r2SCAN+rVV10 gives Y₆Sb₅S (C2/m) a formation energy of -1.54 eV atom⁻¹.

r2SCAN+rVV10 predicts that a random alloy of GeS0.104Se0.896 (Pnma) has a formation energy of -0.22 eV atom⁻¹.

r2SCAN+rVV10 predicts that Hg₂RbF (Cmcm) has a formation energy of -1.33 eV atom⁻¹.

r2SCAN+rVV10 gives Li₂PoBr₆ (P3̄1m) a formation energy of -1.08 eV atom⁻¹.

r2SCAN+U gives CsNiPO4·6H2O (F-43m) a formation energy of -1.43 eV atom⁻¹.

DFT-r2SCAN predicts that zirconium(III) nitride (ZrN) (R3̄m) has a formation energy of -1.92 eV atom⁻¹. As measured, ZrN (fcc metal lattice, Fm-3m) has a formation enthalpy of -365.3 kJ/mol (298 K).

DFT-r2SCAN predicts that Rb3KMg2F9 (P-3m1) has a formation energy of -3.11 eV atom⁻¹.

rVV10 predicts that NiCuAl4 (C2/m) (remark: doubtful: it includes the strain energy of another functional's geometry) has a formation energy of -0.21 eV atom⁻¹.

DFT-r2SCAN predicts that Sn₂Au₇C (P4₂/mmc) has a formation energy of 0.25 eV atom⁻¹.

r2SCAN+rVV10 predicts that Bi₂SnLa₄ (I4̄2d) has a formation energy of -1.07 eV atom⁻¹.

DFT-r2SCAN predicts that Sc2Rh4ZnGa (P4/mmm) has a formation energy of -0.94 eV atom⁻¹.

PET-MAD-S 1.6 (machine-learned potential) predicts that Mo₃RuNb₄ (P4/mmm) has a formation energy of -0.18 eV atom⁻¹.

DFT-r2SCAN gives Zn₈Pt₄Y (I4/mmm) a formation energy of -0.57 eV atom⁻¹.

DFT-r2SCAN predicts that ZrZn5 (P6/mmm) has a formation energy of -0.19 eV atom⁻¹.

DFT-r2SCAN gives TlTh₂ (I4/mcm) a formation energy of -0.17 eV atom⁻¹.

DFT-HSE06 predicts that Li₂RbP (R3̄m) (remark: doubtful: it includes the strain energy of another functional's geometry) has a formation energy of -0.59 eV atom⁻¹.

MACE-MPA-0+D3(BJ) (machine-learned potential) predicts that Ga2TeSe (P3m1) (P3m1 order with 33% unlike pairs) has a formation energy of -0.45 eV atom⁻¹.

DFT-HSE06 predicts that RuMgSi₂O₆ (C2/m) has a formation energy of -2.09 eV atom⁻¹.

r2SCAN+U gives Cr₂Li₂Si₄O₁₁ (P1̄) a formation energy of -2.74 eV atom⁻¹.

r2SCAN+rVV10 gives alpha-lithium amidoborane (LiBNH₅) a formation energy of -0.45 eV atom⁻¹.

r2SCAN+rVV10 gives CdCu₂GeTe₂Se₂ (C2) a formation energy of -0.29 eV atom⁻¹.

r2SCAN-L predicts that Bi₅As₄Se (Immm) (remark: doubtful: it includes the strain energy of another functional's geometry) has a formation energy of -0.03 eV atom⁻¹.

DFT-PBEsol predicts that NbHf₃CN₂ (Imm2) has a formation energy of -1.30 eV atom⁻¹.

DFT-r2SCAN predicts that Ir₂PdHgO₆ (Cmmm) has a formation energy of -0.74 eV atom⁻¹.

AM05 predicts that Pb₄SeTe₃ (Cmmm) has a formation energy of -0.41 eV atom⁻¹.

r2SCAN+U predicts that MnCoBi₂O₆ (C2/c) has a formation energy of -1.51 eV atom⁻¹.

DFT (LDA) gives InAg₂Au₃ (P6̄m2) a formation energy of 0.01 eV atom⁻¹.

DFT-HSE06 gives GaZnSr (Imm2) a formation energy of -0.38 eV atom⁻¹.

DFT-PBEsol gives AlMoV₂ (P4₂/mmc) a formation energy of -0.17 eV atom⁻¹.

r2SCAN+rVV10 predicts that Ag₃LaCl₆ (R3̄) has a formation energy of -1.47 eV atom⁻¹.

r2SCAN+U gives NaCoTaO4 (Pc) a formation energy of -2.45 eV atom⁻¹.

DFT-r2SCAN gives Pt₂CrTa (P4/mmm) a formation energy of -0.52 eV atom⁻¹.